Calculated properties

Formula & Space group & Case & Method & Result & experiment \\
\hline
ZnBe3Te4 & I-42m, #121 & temperature: 300 & Boltzmann equation in r²SCAN+rVV10 & mean lattice thermal conductivity at 300 K by the Boltzmann equation in r2SCAN 23.01 W/(m K); lattice thermal conductivity in its worst direction at 300 K by the Boltzmann equation in r2SCAN 21.30 W/(m K); ratio of the best direction's lattice thermal conductivity to the worst's at 300 K by the Boltzmann equation in r2SCAN 1.12; mean width of the phonons, as a share of their frequency, at 300 K by the Boltzmann equation in r2SCAN 0.43 %; share of the lattice thermal conductivity that is tunnelling between modes at 300 K by the Boltzmann equation in r2SCAN 0.32 % & - \\
CuAlTe2 & I-42d & temperature: 300 & Boltzmann equation in r²SCAN+rVV10 & mean lattice thermal conductivity at 300 K by the Boltzmann equation in r2SCAN 11.03 W/(m K); lattice thermal conductivity in its worst direction at 300 K by the Boltzmann equation in r2SCAN 10.77 W/(m K); ratio of the best direction's lattice thermal conductivity to the worst's at 300 K by the Boltzmann equation in r2SCAN 1.04; mean width of the phonons, as a share of their frequency, at 300 K by the Boltzmann equation in r2SCAN 0.93 %; share of the lattice thermal conductivity that is tunnelling between modes at 300 K by the Boltzmann equation in r2SCAN 0.99 % & thermal conductivity = 0.032 W/(cm K) (chalcopyrite) \\
BaSiAs2 & I-42d & temperature: 300 & Boltzmann equation in r²SCAN+rVV10 & mean lattice thermal conductivity at 300 K by the Boltzmann equation in r2SCAN 1.75 W/(m K); lattice thermal conductivity in its worst direction at 300 K by the Boltzmann equation in r2SCAN 1.12 W/(m K); ratio of the best direction's lattice thermal conductivity to the worst's at 300 K by the Boltzmann equation in r2SCAN 1.85; mean width of the phonons, as a share of their frequency, at 300 K by the Boltzmann equation in r2SCAN 1.78 %; share of the lattice thermal conductivity that is tunnelling between modes at 300 K by the Boltzmann equation in r2SCAN 6.00 % & - \\
TiSi2O6 & C2, #5 & temperature: 300 & Boltzmann equation in r²SCAN & mean lattice thermal conductivity at 300 K by the Boltzmann equation in r2SCAN 2.94 W/(m K); lattice thermal conductivity in r2SCAN at 300 K in the worst direction 2.62 W/(m K); ratio of the best direction's lattice thermal conductivity to the worst's at 300 K by the Boltzmann equation in r2SCAN 1.34; mean width of the phonons, as a share of their frequency, at 300 K by the Boltzmann equation in r2SCAN 3.40 %; share of the lattice thermal conductivity that is tunnelling between modes at 300 K by the Boltzmann equation in r2SCAN 13.40 % & - \\
NaTmO2 & R-3m, #166 & temperature: 300 & Boltzmann equation in r²SCAN & mean lattice thermal conductivity at 300 K by the Boltzmann equation in r2SCAN 11.11 W/(m K); lattice thermal conductivity in r2SCAN at 300 K in the worst direction 4.90 W/(m K); ratio of the best direction's lattice thermal conductivity to the worst's at 300 K by the Boltzmann equation in r2SCAN 2.91; mean width of the phonons, as a share of their frequency, at 300 K by the Boltzmann equation in r2SCAN 2.28 %; share of the lattice thermal conductivity that is tunnelling between modes at 300 K by the Boltzmann equation in r2SCAN 1.58 % & - \\
Cs4GeSe4 & P-43n, #218 & temperature: 300 & Boltzmann equation in r²SCAN+rVV10 & mean lattice thermal conductivity at 300 K by the Boltzmann equation in r2SCAN 0.42 W/(m K); lattice thermal conductivity in its worst direction at 300 K by the Boltzmann equation in r2SCAN 0.42 W/(m K); ratio of the best direction's lattice thermal conductivity to the worst's at 300 K by the Boltzmann equation in r2SCAN 1.00; mean width of the phonons, as a share of their frequency, in r2SCAN with dispersion forces at 300 K 5.3 %; share of the lattice thermal conductivity that is tunnelling between modes in r2SCAN with dispersion forces at 300 K 43 % & - \\
SnTe & P63mc, #186 & temperature: 300 & Boltzmann equation in r²SCAN & mean lattice thermal conductivity at 300 K by the Boltzmann equation in r2SCAN 1.00 W/(m K); mean width of the phonons, as a share of their frequency, at 300 K by the Boltzmann equation in r2SCAN 2.99 %; share of the lattice thermal conductivity that is tunnelling between modes at 300 K by the Boltzmann equation in r2SCAN 17.37 % & SnTe (Fm-3m): thermal conductivity = 9.1 W/(m K) (300 K) \\